First-principles data

According to r²SCAN+rVV10, F₆VZr (R3̄, #148) has a net moment per formula unit of 0.00 μB.
According to r²SCAN+rVV10, lithium orthogermanate (Cmcm, #63) has a net moment of 0.00 μB per formula unit.
According to HSE06, Li₄Mn₅Ni₃O₁₆ (P2/m, #10) has a net magnetic moment of 15.00 μB/formula unit.
At the PBEsol level, Fe₄InTi (F4̄3m, #216) (remark: doubtful) shows a net magnetic moment of 5.94 μB/formula unit.
At the PBEsol level, CoNiCu (I4mm) (remark: another spin order may be lower) shows a total magnetic moment of 2.26 μB per formula unit.
According to r²SCAN+U, dimolybdenum trioxide (R3̄c, #167) has a total magnetic moment of 0.00 μB/formula unit.
At the revPBE level, Heusler-type trimanganese silicide shows a total spin moment of 1.0 μB/formula unit.
According to r²SCAN+rVV10, CsSe₃YZn (Cmcm, #63) has a net moment of 0.00 μB/formula unit.
According to HSEsol, cubic perovskite CsF₃Hg has a net magnetic moment of 0.00 μB per formula unit.
According to r²SCAN+rVV10, NdThGeP (I-4m2) (remark: 4f moments left out) has a net magnetic moment of 0.00 μB/formula unit.
At the PBE level, AlCrS₃ (C2, #5) shows a magnetic moment of 0.00 μB/formula unit.
According to r²SCAN+rVV10, CoAlGe2Te6 (R3) has a net magnetic moment of 0.00 μB per formula unit.
According to r²SCAN, CNaNb₂S₂ (P3̄m1, #164) has a total spin moment per formula unit of 0.00 μB.
According to r²SCAN+rVV10, In3Al3SiS8 (C2) has a magnetic moment of 0.00 μB/formula unit.
According to r²SCAN, AgPrScZn (P4mm, #99) (remark: another spin order may be lower) has a total magnetic moment of 2.58 μB per formula unit.
At the r²SCAN level, Ti5VPd4 (P4/mmm) shows a magnetic moment of 1.06 μB per formula unit.
At the r²SCAN0 level, F₅Li₄Rb (Cmmm, #65) shows a magnetic moment of 0.00 μB/formula unit.
According to HSE12, L10 MnRh (P4/mmm, #123) (remark: other calculations of this phase find no net moment) has a total magnetic moment per formula unit of 5.05 μB.
According to r²SCAN, HgMg₅Si (P4/mmm, #123) has a total magnetic moment of 0.00 μB/formula unit.
According to r²SCAN, AlSiSr (P6̄m2, #187) has a net magnetic moment of 0.00 μB per formula unit.
According to r²SCAN, Co₃Fe₈Rh₅ (Pm3̄m, #221) has a net magnetic moment per formula unit of 36.55 μB.
According to HSE06, B₇Ga₂₄IrN₃₂ (P1, #1) has a net moment of 0.00 μB/formula unit.
At the r²SCAN+rVV10 level, BrCl₂RbSn (Pnma, #62) shows a magnetic moment of 0.00 μB/formula unit.
According to PBE, Fe₂IrNi (P3m1, #156) (remark: another spin order may be lower) has a total spin moment of 5.01 μB/formula unit.